Simulation summary

r²SCAN predicts that CaSc3Rh4(0001) surface [R-3m] (terminated by a half layer of Ca over Rh) has an outward displacement of the outermost Ca atoms relative to the slab centre of 0.16 Å.